DFT results

orthorhombic ScTi3V4W4B8C4 [#38] by PBEsol -> net moment 0.00 μB/formula unit
triclinic TiV5 [#2] by PBEsol -> net moment 0.00 μB/formula unit
orthorhombic Sr3Ni6As2P4 [#71] by r²SCAN -> net moment 0.00 μB/formula unit
hexagonal MoRe2Os5C2 [#187] by r²SCAN -> net moment 0.00 μB/formula unit
orthorhombic Cs2KCoCl6 [#71] by r2SCAN+U+rVV10 -> net moment 0.00 μB/formula unit
hexagonal FeCoSn2 [#191] by PBE (remark: another spin order may be lower) -> net moment 1.71 μB/formula unit
cubic Fe7Pd [#229] by PBEsol+SOC -> net moment 18.84 μB/formula unit
monoclinic RbKMoCl4Br2 [#5] by PBEsol (remark: another spin order may be lower) -> net moment 2.00 μB/formula unit
orthorhombic Ba4GaO [#63] by r²SCAN (remark: the magnetic order is undecided) -> net moment 0.26 μB/formula unit
cubic LiBH4 [#216] by rev-vdW-DF2 -> net moment 0.00 μB/formula unit
trigonal MoVSeTe3 [#156] by HSE06 (remark: another spin order may be lower) -> net moment 1.13 μB/formula unit
tetragonal LaRu2Ga2B [#123] by r²SCAN -> net moment 0.00 μB/formula unit
L10 MnNi [#123] by PBE -> net moment 0.00 μB/formula unit
orthorhombic YMg2Ni [#63] by PBE -> net moment 0.00 μB/formula unit
cubic PuIn3 [#221] by LDA (VWN) -> net moment 0.00 μB/formula unit
tetragonal AgFeCrF6 [#102] by r²SCAN (remark: another spin order may be lower) -> net moment 7.00 μB/formula unit
Si3N4 [P-3m1] by r²SCAN -> net moment 0.00 μB/formula unit
hexagonal V2MoS6 [#194] by r2SCAN+rVV10 (remark: the magnetic order is undecided) -> net moment 1.87 μB/formula unit
cubic TiMn2Rh [#216] by r²SCAN -> net moment 1.02 μB/formula unit
tetragonal SrCu16Fe7Sn8Se32 [#121] by r²SCAN -> net moment 0.00 μB/formula unit
tetragonal CuGaGeS4 [#82] by r²SCAN -> net moment 0.00 μB/formula unit
K2YO2 [P-3m1] by r²SCAN -> net moment 0.00 μB/formula unit
orthorhombic CrOCl [#59] by PBE+D3 (remark: in its own antiferromagnetic order) -> net moment 0.00 μB/formula unit
trigonal Cr2Mn3Ga [#164] by r²SCAN -> net moment 4.68 μB/formula unit